RuTm3 (Pnma), Ru-99 Moessbauer spectrometry | r2SCAN | isomer shift against Ru metal (Ru): 0.29 mm/s | quadrupole coupling (Ru): 0.41 mm/s | field gradient Vzz (Ru): 5.35 ×10²¹ V/m² | field gradient's asymmetry (Ru): 0.14
Cu2Ta2Si2AsP (P4mm) | r2SCAN-L | volume: 14.7 Å³/atom
K2BaMnV2O8 (P-3m1), V 2p3/2 core level | HSE06 | binding energy from the valence band top: 514.50 eV
Cu3KSe2 (C2/m) | r2SCAN + spin-orbit coupling (remark: The undoped crystal's own electrons and holes change the coefficient by 10 μV/K or more up to 10¹⁹ per cm³ at 600 K and up to 10²⁰ at 900 K, and the second set's often at heavier doping and lower temperature too. Those values, of which some even have their sign reversed, hang on the gap, and on giving electrons and holes the same relaxation time. r2SCAN usually makes a gap too narrow. HSE06 gives these bands a gap of 1.02 eV) | undoped Seebeck coefficient with scattering by density of states (300 K): -605 μV/K | undoped Seebeck coefficient with scattering by density of states (600 K): -299 μV/K | undoped Seebeck coefficient with scattering by density of states (900 K): -204 μV/K
ZnTe, +1.5% biaxial strain in the (111) plane | HSE06 | theoretical smallest direct gap: 2.026 eV; vs observed: unstrained ZnTe (cubic, F-43m): band gap 2.2 eV (298 K)
CuZrF6·4H2O (P21/c) | r2SCAN+rVV10 | elastic constant (C46): -2.2 GPa
AgCu3S8 (R-3), (6-2-45) surface | r2SCAN+rVV10 | surface energy: 0.61 J/m2
BaKI2Br (Cmcm) | r2SCAN+rVV10 | quadrupole coupling size (Ba): 23.6 MHz | highest NQR line (Ba): 12.3 MHz | field gradient Vzz (I): -7.51 ×10²¹ V/m² | field gradient's asymmetry (I): 0.12 | quadrupole coupling size (I): 125 MHz | highest NQR line (I): 37.4 MHz
K2AsS3 (C2/m) | an optimally tuned hybrid (PBE-based) | tuned share of exact exchange at short range: 33.4 % | spread of the Wannier function that it's tuned on: 3.06 Å²
Cu3Ba2P (Pmm2) | PBEsol | lowest optical phonon at the zone centre (negative if imaginary): 68.67 cm⁻¹ | electron-phonon coupling constant λ: 0.300 | electrons' mean free path at 300 K: 7.158 nm
BiPd3 (Pmmn) | r2SCAN | states at the Fermi level per eV per atom of its element (Pd 4d): 0.35 | states at the Fermi level per eV per atom of its element (Bi 6s): 0.15 | states at the Fermi level per eV per atom of its element (Bi 6p): 0.46
Ir4CaSr (F-43m) | r2SCAN | net moment: 0.16 μB/atom
CuLi2Br2Cl (Cmc21) | r2SCAN | hole mass (along c): 3.4 m_e | hole mass (along b): 26 m_e
D024 ZrPd3 (P63/mmc), dilute Sb solute | r2SCAN (remark: it replaces Zr) | heat of solution at saturation: 0.33 eV | change of volume: 1.1 Å³ per solute atom
C6H2N3O7Tl (P21/c) | r2SCAN+rVV10 | mean Bader charge (Tl): 0.90 e | mean Bader charge (C): 0.32 e | mean Bader charge (O): -0.60 e | mean Bader charge (N): 0.34 e | mean Bader charge (H): 0.19 e
BaMg6Sn2 (P4/mmm) | r2SCAN | states at the Fermi level: 0.26 per eV per atom
Y2ZrZn3 (P-3m1) | r2SCAN | plasma frequency: 2.57 eV | rms Fermi velocity: 3.17 ×10⁵ m/s | resistivity times mean free path: 25.7 ×10⁻¹⁶ Ω m² | lowest plasma frequency: 2.49 eV | highest plasma frequency: 2.73 eV | resistivity times mean free path along best axis: 23.9 ×10⁻¹⁶ Ω m²
ZnRu4Zr3 (R-3m) | r2SCAN | shear modulus: 81.1 GPa | Young's modulus: 213 GPa | Poisson ratio: 0.32 | density: 9.48 g/cm³ | hydrostatic bulk modulus: 193 GPa | universal anisotropy index: 0.03
NaNbO3 (R3c) | TASK | theoretical excess of the least direct gap over the band gap in TASK: 0.00 eV
Ti3RuZn2 (P4/mmm) | MACE-MPA-0 (machine-learned potential) | shear modulus (Hill average): 63.93 GPa | Young's modulus (Hill average): 165.5 GPa | elastic constant C11: 200.8 GPa | elastic constant C12: 118.2 GPa | elastic constant C13: 100.9 GPa | elastic constant C33: 174.4 GPa
TcCaO3 (121) surface (Pnma) | r2SCAN | surface energy: 1.56 J/m2
C6H6N4S4 (C2/c) | r2SCAN + spin-orbit coupling | valence spin splitting: 0.00 meV | valence spin splitting coefficient α: 0.00 eV Å | conduction spin splitting: 0.00 meV | conduction spin splitting coefficient α: 0.00 eV Å
TcKRb2O4 (100) surface (I-4), 9.5 Å film | WC | surface ionization energy: 2.51 eV
TiCoNi (P-3m1) | r2SCAN | states at the Fermi level per eV per atom of its element (Ti 3d): 0.67 | states at the Fermi level per eV per atom of its element (Co 3d): 0.34 | states at the Fermi level per eV per atom of its element (Ni 3d): 0.58
PtNiFe (Imm2), face: (1 1 0) | RPBE (remark: on (110)) | potential of zero charge in RPBE: 0.12 V | double layer's capacitance in RPBE: 17.5 μF/cm²
C4H6N2OS (P212121) | r2SCAN+rVV10 shifted to the HSE06 gap | refractive index at 589 nm (along a): 1.74 | refractive index at 589 nm (along b): 1.79 | refractive index at 589 nm (along c): 1.77
NpRh3Tl3S8 (R-3m) | r2SCAN | volume: 22.0 Å³/atom
PdTeO4 (C2/c) | r2SCAN | electron mass (at 19° from c): 0.82 m_e | electron mass (at 19° from the normal to the bc plane): 2.2 m_e | electron mass (along b): 3.9 m_e
AmSbO4 (P21/c) | r2SCAN | largest spin moment within a sphere: 5.40 μB | best other order less best altermagnet: -0.3 meV per magnetic atom
Mn2V2O7 (P21/c) | r2SCAN+U | mean Bader basin volume (Mn): 10.4 Å³ | mean Bader basin volume (V): 7.2 Å³ | mean Bader basin volume (O): 14.9 Å³
IrTeSe2 (P1) | r2SCAN | volume: 24.4 Å³/atom
CeFe2Si2 (I4/mmm) | r2SCAN | reflectance (450 nm): 45 % | reflectance (550 nm): 47 % | reflectance (633 nm): 49 % | reflectance (650 nm): 50 %